1. Ag8Zn2Ga in C2/m: DFT (r2SCAN) avg. Bader charge (Ag) -0.11 e, avg. Bader charge (Zn) 0.31 e, avg. Bader charge (Ga) 0.27 e
2. La4Ge2SSe in Cmmm: DFT (r2SCAN) formation enthalpy -1.72 eV/atom
3. Sc3InO in Pm-3m: DFT (r2SCAN) ħω_p 3.44 eV, root-mean-square Fermi velocity 3.47 ×10⁵ m/s, ρλ 14.8 ×10⁻¹⁶ Ω m²
4. La2Cu2Ga in C2/m, point defect Ga(Cu) (q = 0), 35-atom simulation cell, with respect to the elemental phases: MACE-MPA-0 (machine-learned potential) (remark: doubtful: it relaxed to a cell whose proportions differ from the given one's by over 8%) formation energy -0.57 eV
5. CsMnP6O18 in P-1: r2SCAN+U effective mass of holes in the b direction 16 m_0
6. NiW3(PO4)6 in P1: r2SCAN+U avg. Bader charge (Ni) 1.51 e, avg. Bader charge (W) 3.15 e, avg. Bader charge (P) 3.90 e, avg. Bader charge (O) -1.43 e
7. RuBi4I2 in I4/m: HSE06 + spin-orbit coupling undoped Seebeck coefficient at 600 K -479 μV/K, undoped Seebeck coefficient at 900 K -375 μV/K
8. C17H16N2 in P-1, point defect P(N), Wyckoff position 2i (0.17, 0.87, 0.19), chemical potentials set by the decomposition products: r2SCAN+rVV10 with HSE06 band edges formation energy (E_F = E_g/2) 1.11 eV
9. TeAsBr in C2/m: r2SCAN+D3(BJ) hole effective mass (harmonic mean over directions) 0.639 m_0
10. Ag2In2Te3S in C2, holes: r2SCAN + spin-orbit coupling (remark: The undoped crystal's own electrons and holes change the coefficient by 10 μV/K or more up to 10¹⁸ per cm³ at 600 K and up to 10¹⁹ at 900 K, and the second set's often at heavier doping and lower temperature too. Those values, of which some even have their sign reversed, hang on the gap, and on giving electrons and holes the same relaxation time. r2SCAN usually makes a gap too narrow. HSE06 gives these bands a gap of 0.94 eV) peak τ-scaled power factor σS²/τ at 300 K under the constraint abs(S) ≥ 100 μV K⁻¹ 5.7 ×10¹⁰ W/(m K² s)
11. CaRu2GaP in I4mm: DFT (r2SCAN) Ca-site V_zz -3.55 ×10²¹ V/m², (V_xx − V_yy)/V_zz at the Ca site 0.00, magnitude of e²qQ/h at the Ca site 3.50 MHz, frequency of the uppermost Ca NQR line 0.749 MHz, Ru-site V_zz 8.88 ×10²¹ V/m², (V_xx − V_yy)/V_zz at the Ru site 0.22
12. CaAl2Si2-type BaMg2As2, point defect C(As), optimal growth conditions for forming the defect: r2SCAN+rVV10 with HSE06 band edges formation energy in the +3 charge state with the Fermi level at the valence band maximum 3.56 eV, formation energy in the +2 charge state with the Fermi level at the valence band maximum 3.57 eV, formation energy in the +1 charge state with the Fermi level at the valence band maximum 2.65 eV, formation energy in the 0 charge state with the Fermi level at the valence band maximum 2.64 eV, formation energy in the -1 charge state with the Fermi level at the valence band maximum 3.19 eV
13. Zn2(SeO4)(TeO3) in P21: DFT (r2SCAN) electron effective mass along [010] 1.3 m_0, m_e* (5° from [001]) 1.4 m_0, electron effective mass at 5° from the normal to the bc plane 1.7 m_0
14. magnesium formate dihydrate in Pbca: r2SCAN+rVV10 volume per atom 8.7 Å³ per atom
15. ZnMnGa4Se8 in P-4: r2SCAN+rVV10 electron effective mass 0.27 m_0
16. CsRb3(SeH)2I2 in R-3m: r2SCAN+rVV10 ρ_calc 3.52 g cm⁻³, E_compound − E_competing phases 26 meV atom⁻¹, cohesive energy per atom 2.81 eV/atom
17. LaCuGa3 in I4mm: DFT (r2SCAN) λ_ep 0.40, percentage of the electron-phonon coupling constant λ from the three lowest branches 34 %, T_c 0.26 K, superconducting Tc from anisotropic theory 0.28 K, McMillan T_c 0.30 K, Allen-Dynes superconducting critical temperature 0.30 K
18. Ag2PSe3 in P212121: DFT (r2SCAN) d_NN(P–Se) 2.18 angstrom, d_NN(Ag–Se) 2.65 angstrom
19. SrCaBiSbO6 in P222: DFT (r2SCAN) energy above the hull (EAH) 69 meV atom⁻¹, cohesive energy per atom 4.78 eV/atom, ρ_calc 6.39 g cm⁻³, ΔH_f (incl. SOC) -2.145 eV/atom
20. Y2Cu2Sn in Cmmm: DFT (r2SCAN) formation enthalpy -0.51 eV/atom
21. MgSb4Se7 in P-3m1: r2SCAN+rVV10 avg. Bader charge (Mg) 1.67 e, avg. Bader charge (Sb) 1.00 e, avg. Bader charge (Se) -0.81 e
22. Sr2ZnPdO5 in Cmc21, Zn on Sr's site, site 4a at 0 0.1 0, in equilibrium with the phases into which the crystal would decompose: r2SCAN with HSE06 band edges formation energy (E_F = E_g/2) 0.61 eV
23. Sr2NiTeO6 in I4/m: r2SCAN+U mean Sr Bader volume 15.7 Å³, mean Ni Bader volume 8.6 Å³, mean Te Bader volume 8.1 Å³, mean O Bader volume 12.7 Å³
24. Pb2P3O10 in Cm: DFT (r2SCAN) real part of the dielectric function at 633 nm 2.5, ε_2 at 633 nm 1.0
25. δ-Ni2Si(101) deposited on tetragonal CdSnP2(110): r2SCAN+rVV10 (remark: this method failed a lab check: work of separation) interfacial work of separation 2.15 J m⁻²
26. GdSH in P4/nmm, at 4 GPa: hybrid DFT (HSE06) net magnetization 2.33 μ_B/atom
27. Na2Mg2RuH8 in Pbam, conduction-band electrons: HSE06 + spin-orbit coupling absolute Seebeck coefficient S(T = 300 K) at doping level N = 1e+18 cm⁻³ -583 μV/K, absolute Seebeck coefficient S(T = 300 K) at doping level N = 1e+19 cm⁻³ -385 μV/K, absolute Seebeck coefficient S(T = 300 K) at doping level N = 1e+20 cm⁻³ -191 μV/K, absolute Seebeck coefficient S(T = 300 K) at doping level N = 1e+21 cm⁻³ -47 μV/K
28. Y3Sc3In2N8 in Pm, point defect Pb(In) (site 1 of 2), substitution level 1/4: r2SCAN+rVV10 calculated largest gap near E_F 0.656 eV, calculated occupied-unoccupied gap 0.000 eV
29. Pd16B3 in C2/c: DFT (r2SCAN) formation enthalpy -0.22 eV/atom
30. Ba4CaS5 in R-3m, (10-14) surface, outermost layer a half layer of CaS, subsurface Ba: r2SCAN+rVV10 change in distance of the outermost S atoms from the slab midplane on relaxation -0.01 angstrom, change in distance of the outermost Ca atoms from the slab midplane on relaxation -0.65 angstrom
31. K2ThSnS4 in P2/m: r2SCAN+rVV10 occupied Sn 5s band center relative to the valence band maximum -5.03 eV, Sn 5p PDOS per atom integrated over occupied states 1.6, S 3p PDOS per atom integrated over occupied states 4.8, occupied S 3p band center relative to the valence band maximum -2.58 eV
32. GaZr2(PO4)3 in R-3c: DFT (r2SCAN) d_NN(P–O) 1.53 angstrom, d_NN(Zr–O) 2.06 angstrom, d_NN(Ga–O) 2.77 angstrom